Crystal & Space group & Method & Result \\
\hline
Pd₃P₂S₈ & P3̄m1 & r2SCAN meta-GGA & slope of the VB edge energy vs. temperature at T = 300 K in a fixed cell 0.13 meV/K; shift of the valence band top due to zero-point vibrations in a fixed cell 29 meV; valence band edge shift at 300 K (fixed lattice) 58 meV \\
Sn(SeO₃)₂ & P2₁/c & r2SCAN meta-GGA & conduction band edge slope dE_c/dT at 300 K with fixed lattice parameters -0.62 meV/K; CBM ZPR (fixed lattice) -264 meV; fixed-lattice ΔE_CBM(300 K) -391 meV \\
CeHf₃O₈ & P1̄ & r2SCAN meta-GGA & slope of the VB edge energy vs. temperature at T = 300 K in a fixed cell 0.40 meV/K; shift of the valence band top due to zero-point vibrations in a fixed cell 252 meV; valence band edge shift at 300 K (fixed lattice) 321 meV \\
Ga₄SbAs₃ & P4̄3m & r2SCAN meta-GGA & conduction band edge slope dE_c/dT at 300 K with fixed lattice parameters -0.09 meV/K; CBM ZPR (fixed lattice) -11 meV; fixed-lattice ΔE_CBM(300 K) -32 meV \\
Na2TiI6 & P21/c & r2SCAN meta-GGA & slope of the VB edge energy vs. temperature at T = 300 K in a fixed cell 0.45 meV/K; shift of the valence band top due to zero-point vibrations in a fixed cell 70 meV; valence band edge shift at 300 K (fixed lattice) 172 meV \\
alpha-GeSe & Pnma & r2SCAN meta-GGA & conduction band edge slope dE_c/dT at 300 K with fixed lattice parameters -0.11 meV/K; CBM ZPR (fixed lattice) -22 meV; fixed-lattice ΔE_CBM(300 K) -45 meV \\